DFT results

Zr3Nb3Pt2 (R32, rhombohedral)
functional: r2SCAN-L
remark: doubtful
Nb3Pt–Zr3Pt mixing energy (Pm-3n endmembers as reference): -12.41 meV/atom